Computed values

Formula, Space group, System, Functional, Result
HfNNb4, "P4/nmm, no. 129", spin-orbit: if heavy, "Eliashberg theory (on r²SCAN's linear response, with PBEsol's spin-orbit correction)", "Tc (isotropic Migdal–Eliashberg) 11.0 K; anisotropic Migdal–Eliashberg critical temperature Tc (r²SCAN, SOC-corrected where applicable) 11.1 K; electron-phonon coupling parameter λel-ph 1.04; logarithmic moment ω_log of the Eliashberg spectral function at the r2SCAN level, after any spin-orbit correction 14.9 meV; r2SCAN electronic specific heat coefficient γ, including any spin-orbit correction 24.77 mJ/(mol K²); r2SCAN London penetration depth λL in the clean limit, including any SOC correction 53 nm"
InNb2Zr2, "P4/nmm, no. 129", -, isotropic Eliashberg theory in PBEsol, Tc (isotropic Migdal–Eliashberg) 7.2 K
As2TeY3, "C2/m, no. 12", -, isotropic Eliashberg theory in r²SCAN, Tc (isotropic Migdal–Eliashberg) 0.0 K
PtTe5, "P2/m, no. 10", -, isotropic Eliashberg theory in PBEsol, Tc (isotropic Migdal–Eliashberg) 0.2 K
Ti7N6, R-3, -, isotropic Eliashberg theory in r²SCAN, Tc (isotropic Migdal–Eliashberg) 0.7 K